First-principles data

formula  symmetry  system  functional  remark  result
TaVAl  Amm2  -  r²SCAN  -  slope of ln(magnetic moment) vs. ln(volume) 7.30; B 173 GPa
Pd4SnGe3  Pm  -  r²SCAN  -  hyperbolic bandwidth 0.00 eV; mean imaginary dielectric constant ε₂ due to interband transitions at wavelengths of 800 to 2500 nm 32
AlMo$_2$W(100) slab  Ama2  outermost layer a half-occupied layer of Mo, subsurface WMoAl  r²SCAN  -  surface energy σ 3.01 J/m²
ZrCoSn  F-43m  -  r²SCAN  -  modulus of rigidity 64 GPa; Young's modulus of elasticity 163 GPa
Cu$_2$NiCo  P$\bar{6}$m2  -  EAM (force field)  -  wavenumber of the lowest-lying optical phonon at the Brillouin zone centre (negative if imaginary) 45.05 cm⁻¹
film of Pm$\bar{3}$m MgPd (111) on I4$_1$/a SrMoO$_4$ (001)  -  -  r2SCAN+rVV10  this method failed a lab check: work of separation  ideal work of separation 0.915 J/m²
AlNi$_3$MnLa  P$\bar{6}$m2  -  r²SCAN  -  spontaneous magnetization 0.51 T; spin polarization of the density of states at the Fermi level -16 %
Mg$_3$PbCl$_8$  R$\bar{3}$m  -  r2SCAN+rVV10  -  formation energy relative to the convex hull 71 meV/atom; cohesive energy 3.55 eV per atom; density ρ 3.18 g/cc; formation energy per atom including spin-orbit coupling -1.941 eV per atom